| Crystal | Space group | Theory | Unit cell volume [Å³] | Number of formula units Z | Volume per atom [Å³] |
|---|---|---|---|---|---|
| AlGaN2 | P3m1 | PBEsol | 43.77 | 1 | 10.94 |